{"formula": "Ta2Si", "sg": "I4/mcm", "xc": "DFT (PBEsol)", "unit-cell volume [Å³]": 190.0, "number of atoms in the cell": 12}
{"formula": "cubic TlCu3O4", "sg": "Fm-3m, no. 225", "xc": "r2SCAN+U", "unit-cell volume [Å³]": 805.1, "number of atoms in the cell": 64}
{"formula": "monoclinic Sr3FeGe5O14", "sg": "C2, no. 5", "xc": "PBE+U", "unit-cell volume (Z = 2) [Å³]": 638.0}
{"formula": "tetragonal ScPt2Ag", "sg": "I4/mmm, no. 139", "xc": "PET-MAD-S 1.6 (machine-learned potential)", "unit-cell volume [Å³]": 131.7, "number of formula units Z": 2, "volume per atom [Å³]": 16.46}
{"formula": "tetragonal LiSc2SnO", "sg": "P4/mmm, no. 123", "xc": "r2SCAN meta-GGA", "unit-cell volume [Å³]": 81.15, "number of formula units Z": 1, "volume per atom [Å³]": 16.23}
{"formula": "monoclinic Sr2ZnAl3", "sg": "Cm, no. 8", "xc": "PET-OMat-S (machine-learned potential)", "unit-cell volume [Å³]": 298.1, "number of formula units Z": 2}
{"formula": "orthorhombic CaMg6Ag6", "sg": "Immm, no. 71", "xc": "r2SCAN meta-GGA", "unit-cell volume [Å³]": 523.6, "number of formula units Z": 2, "volume per atom [Å³]": 20.14}
{"formula": "tetragonal CuAlSnSe4", "sg": "I-4, no. 82", "xc": "r2SCAN+rVV10", "unit-cell volume [Å³]": 343.8, "number of atoms in the cell": 14, "volume per atom [Å³]": 24.56}